formula	symmetry	functional	result
Hf$_{2}$CuSb$_{3}$	P$\bar{4}$m2	MACE-MPA-0 (machine-learned potential)	conventional cell volume 129.2 Å³; number of formula units Z 1; volume per atom 21.53 Å³
ZrHf$_{2}$CN$_{2}$	Imm2	PET-OMat-S (machine-learned potential)	conventional cell volume (Z = 2) 145.6 Å³; volume per atom 12.13 Å³
C$_{6}$H$_{8}$CoO$_{4}$	C2/c	r2SCAN+rVV10	conventional cell volume 674.9 Å³; number of atoms in the cell 76
CoCaLiH$_{6}$	F$\bar{4}$3m	LAK	conventional cell volume 316.1 Å³; number of atoms in the cell 36; volume per atom 8.781 Å³
LiCu3S	P4/nmm	DFT (PBEsol)	conventional cell volume 128.0 Å³; number of formula units Z 2; volume per atom 12.80 Å³
HgMgTe$_{2}$	P3m1	DFT (PBEsol)	conventional cell volume 272.2 Å³; number of formula units Z 2; volume per atom 34.03 Å³
Sc3In4Si2	P-62m	vdW-DF-cx	conventional cell volume 189.0 Å³; number of formula units Z 1
Zr4GaSi	P4/mcc	DFT (r2SCAN)	conventional cell volume (Z = 2) 238.5 Å³
Zn$_{3}$Mn$_{2}$V$_{5}$	C2/m	DFT (r2SCAN)	conventional cell volume (20 atoms) 277.8 Å³
MgCa$_{3}$C$_{6}$	Pm	DFT (PBEsol)	conventional cell volume (Z = 1) 154.5 Å³; volume per atom 15.45 Å³
lanthanum gallium oxide (LaGaO$_{3}$)	I4/mcm	DFT (PBEsol)	conventional cell volume 232.9 Å³; number of atoms in the cell 20
Na2Pd6P	Fm-3m	DFT (r2SCAN)	conventional cell volume 589.7 Å³; number of atoms in the cell 36
GaSbSeTe$_{2}$	C2/m	PBE+D3(BJ)	conventional cell volume 543.7 Å³; number of atoms in the cell 20
TiMoN	I41md	MACE-MPA-0 (machine-learned potential)	conventional cell volume 145.9 Å³; number of atoms in the cell 12
platinum monosilicide (PtSi)	P2$_{1}$3	DFT (PBEsol)	conventional cell volume 117.6 Å³; number of formula units Z 4
silver(I) dicyanamide (AgC$_{2}$N$_{3}$)	Cmcm	SevenNet-0+D3(BJ) (machine-learned potential)	conventional cell volume 341.1 Å³; number of atoms in the cell 24
Zn$_{2}$CdO$_{3}$	I4/mmm	MACE-MPA-0 (machine-learned potential)	conventional cell volume (Z = 2) 137.5 Å³
La$_{2}$SiSb	Cmcm	DFT (r2SCAN)	conventional cell volume 500.3 Å³; number of atoms in the cell 16; volume per atom 31.27 Å³
GeMoO4	I41md	r2SCAN+U	conventional cell volume (Z = 4) 250.6 Å³; volume per atom 10.44 Å³
FeWB	Pnma	DFT (r2SCAN)	conventional cell volume 125.5 Å³; number of formula units Z 4; volume per atom 10.46 Å³
Al$_{2}$MgGeO$_{6}$	C2/c	DFT (PBEsol)	conventional cell volume 449.1 Å³; number of formula units Z 4
orthorhombic ruthenium diboride	-	DFT (PBE)	conventional cell volume 54.22 Å³; number of formula units Z 2
ScB$_{3}$N$_{4}$	P$\bar{4}$3m	DFT (r2SCAN)	conventional cell volume (8 atoms) 62.65 Å³
SrC4O4	I4/mcm	DFT (r2SCAN)	conventional cell volume 446.4 Å³; number of formula units Z 4
AuPtSr$_{4}$	P4/mmm	MACE-MPA-0 (machine-learned potential)	conventional cell volume 214.2 Å³; number of atoms in the cell 6
Ni$_{3}$Ru$_{3}$WTi	Pmm2	DFT (PBEsol)	conventional cell volume 101.8 Å³; number of atoms in the cell 8
CuAl2-type iron hemiboride	-	DFT (PBE)	conventional cell volume 107.9 Å³; number of formula units Z 4
AgCdPO$_{4}$	I$\bar{4}$	DFT (PBEsol)	conventional cell volume 218.2 Å³; number of formula units Z 2; volume per atom 15.59 Å³
Pt7Au	Fm-3m	DFT (r2SCAN)	conventional cell volume (32 atoms) 497.0 Å³
CdMgSr	P$\bar{6}$2m	DFT (r2SCAN)	conventional cell volume (9 atoms) 274.1 Å³
ScCeSi$_{3}$	Cmcm	DFT (r2SCAN)	conventional cell volume (Z = 4) 386.8 Å³; volume per atom 19.34 Å³
PdHf$_{2}$N	R3m	DFT (r2SCAN)	conventional cell volume (hexagonal axes, Z = 3) 181.7 Å³; volume per atom 15.14 Å³